Simulation summary

BaN<sub>2</sub>O<sub>8</sub>Si (space group #12) | HSE06 | unit-cell volume: 256.3 Å³ | number of atoms in the cell: 24
Se<sub>2</sub>Sn (space group #166) | vdW-DF2 | unit-cell volume (hexagonal axes, Z = 3): 274.8 Å³ | volume per atom: 30.53 Å³
CsCl-type AlRh | revPBE | unit cell volume (Z = 1): 27.43 Å³ | volume per atom: 13.71 Å³
LiO<sub>2</sub>Ta (space group #194) | PBEsol | volume of the conventional unit cell: 75.43 Å³ | number of formula units Z: 2
Co<sub>2</sub>Si (space group #139) | PBEsol | unit-cell volume: 62.16 Å³ | number of formula units Z: 2 | volume per atom: 10.36 Å³
mazorite (Ba<sub>3</sub>O<sub>8</sub>P<sub>2</sub>) | r²SCAN | volume of the unit cell (hexagonal axes, 39 atoms): 573.7 Å³
WMoSi4 (space group Cmmm) | LDA | unit cell volume (12 atoms): 158.3 Å³
Al<sub>5</sub>C<sub>4</sub>N<sub>5</sub>Si<sub>4</sub> (space group #156) | r2SCAN+rVV10 | unit-cell volume: 186.7 Å³ | number of formula units Z: 1